Calculated properties

crystal  symmetry  theory  remark  magnetic moment [μB/formula unit]
cuprite (Cu2O)  -  r2SCAN+U+rVV10  -  0.00
MnPb2O4  P-421c  r2SCAN+U  -  0.00
Cu2Ti2Mg2O  I4/mmm  r2SCAN  the magnetic order is undecided  1.03
RuSb  P63/mmc  r2SCAN  -  0.00
TaNaCs2Te4  I-4  r2SCAN+rVV10  -  0.00
Rb2Li2SiO4  P-1  r2SCAN  -  0.00
PdZn3Mg3O8  R-3m  r2SCAN  -  0.00
Ti7MgLu15SbO40  P1  r2SCANh  -  0.00
Tc2MoB4C  P3m1  r2SCAN  -  0.00
Cr2EuO4  P21/m  r2SCAN+U  -  0.00
FeTe2O5Br  P21/c  HSE06+D3  D3 may have made this false  0.00
CrIn3F6  R-3  r2SCAN+U  -  3.0
GaMnRh2  Fm-3m  LAK  other calculations of this phase find no net moment  4.48
CuNi3  I4/mmm  PBE  -  1.55
CoFe3B2  Fmm2  HISS  -  10.31
TaV6Ge6  P6/mmm  r2SCAN  -  0.00
Al10MgCa4C10  C2/m  r2SCANh  -  0.00
NiIn2O5  C2/c  r2SCAN+U  -  0.00
PuSrLiSe3  P21/m  r2SCAN+rVV10  -  5.00
Li2ZnMo2N4  R-3m  PBEsol  -  0.00
VHgAgO4  C2  PBE  -  0.00
MnCd3S3Se  P4/mmm  r2SCAN  not the ground state  4.99
GaIrY  P-62m  r2SCAN  -  0.00
Mg2Sc3MnS8  R-3m  LDA  doubtful: the smearing may have much effect on the result; another spin order may be lower  4.00
CrRbCl3  P21/c  r2SCAN+rVV10  -  0.00
PuCuBaSe4  P21/m  r2SCAN+rVV10  -  4.36
Nb2SeSI2  Imm2  r2SCAN+rVV10  -  0.00
Hf2VSe6  P-31m  LDA  another spin order may be lower  1.15
NiLi2Cl4  Cmmm  r2SCAN+rVV10  other calculations of this phase find no net moment  2.00
CoMnYSi2  I-4m2  r2SCAN  the magnetic order is undecided  3.47
Mg2Gd2Al  Fdd2  PBE+U  another spin order may be lower  16.21
MoIn2O3  Pm  r2SCAN  the magnetic order is undecided  0.00